DFT results

Hf2Se3S3 in Pm | r²SCAN+D4 | volume of the conventional unit cell 181.6 Å³ | number of formula units Z 1
ReTa2S6 in Cm | optB86b-vdW | volume of the conventional unit cell (18 atoms) 332.8 Å³ | volume per atom 18.49 Å³
perovskite NiLiH3 | r²SCAN | volume of the conventional unit cell 33.25 Å³ | number of atoms in the cell 5
AlB2-type yttrium diboride | GGA-PBEsol | volume of the conventional unit cell 35.48 Å³ | number of atoms in the cell 3 | volume per atom 11.83 Å³
ScYN2 in C2/m | MACE-MPA-0 (machine-learned potential) | volume of the conventional unit cell 317.1 Å³ | number of atoms in the cell 24 | volume per atom 13.21 Å³
Pd9Y3Sr2P7 in P-6 | r²SCAN+rVV10 | volume of the conventional unit cell 365.0 Å³ | number of formula units Z 1 | volume per atom 17.38 Å³
Hf6Si2B in P-62m | r²SCAN | volume of the conventional unit cell 160.6 Å³ | number of formula units Z 1
wolframite indium tantalate | HSE | volume of the conventional unit cell 145.1 Å³ | number of formula units Z 2
Mn4NbZr in P-3m1 | GGA-PBEsol | volume of the conventional unit cell (Z = 2) 158.6 Å³ | volume per atom 13.22 Å³
Zn5Pt4Y2 in Fmmm | r²SCAN | volume of the conventional unit cell 788.0 Å³ | number of atoms in the cell 44 | volume per atom 17.91 Å³
CuLa3O5 in Pnma | r²SCAN | volume of the conventional unit cell (36 atoms) 630.0 Å³
Al5PAs2Sb2 in Imm2 | PET-OMat-S (machine-learned potential) | volume of the conventional unit cell 508.0 Å³ | number of atoms in the cell 20 | volume per atom 25.40 Å³